DFT results

Q: What does DFT-PBEsol give for CaMgGe4O10 in Pmc21?
A: The cell volume V is 337.0 Å³ and the number of atoms in the cell is 32.

Task: estimate the DFT-r2SCAN result for antifluorite K₂O.
Answer: volume of the conventional unit cell 257.9 Å³ and number of atoms in the cell 12

Q: What does SevenNet-0 (machine-learned potential) give for tetragonal Fe₄LaCaSi₄ in P4/mmm?
A: The volume of the conventional unit cell is 158.5 Å³ and the number of atoms in the cell is 10.

Task: estimate the DFT-HSE06 result for orthorhombic Cu₃Si in Pmm2.
Answer: unit cell volume (4 atoms) 48.41 Å³

Task: estimate the DFT-PBEsol result for orthorhombic Cr₃GeC in Cmcm.
Answer: unit cell volume 217.8 Å³ and number of atoms in the cell 20

Task: estimate the DFT-PBE result for rhombohedral Nb₉C₈S₂ in R3̄m.
Answer: unit cell volume (hexagonal axes) 752.4 Å³, number of formula units Z 3 and volume per atom 13.20 Å³

Task: estimate the HSEsol result for triclinic Cd₈Ag₁₅Ge₈BCSe₃₁ in P1.
Answer: unit cell volume 1585 Å³ and number of atoms in the cell 64

Task: estimate the DFT-PBEsol result for orthorhombic Sn₂CuPd in Pmma.
Answer: conventional cell volume 153.0 Å³, number of atoms in the cell 8 and volume per atom 19.12 Å³

Task: estimate the r2SCAN+rVV10 result for hexagonal CuLaAs in P6₃/mmc.
Answer: volume of the unit cell 127.1 Å³, number of atoms in the cell 6 and volume per atom 21.19 Å³

Task: estimate the DFT-PBE result for hexagonal NbBAs in P6₃/mmc.
Answer: volume of the unit cell 81.30 Å³ and number of atoms in the cell 6

Q: What does r2SCAN+U+rVV10 give for trigonal Cr₂InK₃Cl₉ in P3̄m1?
A: The cell volume is 384.4 Å³ and the number of formula units Z is 1.

Task: estimate the DFT-PBEsol result for tetragonal PtCoMnMg in P4̄2m.
Answer: cell volume V (16 atoms) 213.0 Å³ and volume per atom 13.31 Å³

Task: estimate the DFT-r2SCAN result for trigonal In₃Cu₅Ni₄ in P3m1.
Answer: unit cell volume 158.7 Å³ and number of formula units Z 1

Task: estimate the DFT-r2SCAN result for hexagonal Cd₂Y in P6/mmm.
Answer: cell volume (Z = 1) 72.93 Å³

Task: estimate the DFT-PBE result for cubic SnBaO₃.
Answer: volume of the conventional unit cell 72.87 Å³ and number of atoms in the cell 5

Task: estimate the HSE06+D3 result for orthorhombic F in Fmmm.
Answer: volume of the conventional unit cell 127.5 Å³ and number of atoms in the cell 8

Task: estimate the DFT-PBE result for perovskite ScTbO₃.
Answer: unit cell volume (Z = 4) 251.2 Å³

Task: estimate the DFT-r2SCAN result for orthorhombic MnV₂Ti in Immm.
Answer: unit-cell volume 105.4 Å³ and number of atoms in the cell 8

Q: What does DFT-r2SCAN give for Ga2TaO3 in P21/m?
A: The volume of the conventional unit cell (Z = 2) is 211.1 Å³ and the volume per atom is 17.59 Å³.

Q: What does DFT-r2SCAN give for cubic InIr₄Y in F4̄3m?
A: The unit-cell volume is 417.3 Å³ and the number of formula units Z is 4.

Q: What does DFT-PBEsol give for orthorhombic Nb₂O₅ in Pbam?
A: The volume of the conventional unit cell (Z = 2) is 241.0 Å³.

Task: estimate the DFT-PBE result for orthorhombic CuRb₂Cl₄ in Cmce.
Answer: volume of the unit cell (Z = 4) 846.7 Å³

Q: What does DFT-r2SCAN give for hexagonal MgRbF₃?
A: The unit-cell volume is 417.3 Å³ and the number of formula units Z is 6.

Task: estimate the PET-OMat-S (machine-learned potential) result for tetragonal IrRuSrSi₂ in I4̄m2.
Answer: volume of the unit cell 182.5 Å³ and number of atoms in the cell 10

Q: What does PET-OMAD-S+D3(BJ) (machine-learned potential) give for monoclinic Lu₄Te₃SeS₃ in C2?
A: The unit cell volume is 538.8 Å³ and the number of atoms in the cell is 22.

Q: What does DFT-r2SCAN give for tetragonal Al₂CuTi in P4/mmm?
A: The volume of the conventional unit cell is 57.77 Å³, the number of atoms in the cell is 4 and the volume per atom is 14.44 Å³.

Q: What does r2SCAN+D3(BJ) give for monoclinic AgBrCl in Cm?
A: The unit cell volume (Z = 2) is 153.7 Å³.

Q: What does LDA+U give for tetragonal Zr₂CaSrO₆ in P4/mmm?
A: The cell volume is 135.8 Å³, the number of atoms in the cell is 10 and the volume per atom is 13.58 Å³.

Q: What does r2SCAN+rVV10 give for CuCl in Pa-3?
A: The cell volume is 271.0 Å³ and the number of formula units Z is 8.

Q: What does DFT-PBEsol give for chalcopyrite CdGeP₂?
A: The volume of the unit cell is 353.9 Å³ and the number of formula units Z is 4.

Q: What does DFT-r2SCAN give for trigonal Nb₂LiNaTe₄ in P3̄m1?
A: The cell volume (8 atoms) is 193.8 Å³ and the volume per atom is 24.22 Å³.

Task: estimate the DFT-r2SCAN result for Ca3Be3AsP3 in P63mc.
Answer: unit cell volume (20 atoms) 367.8 Å³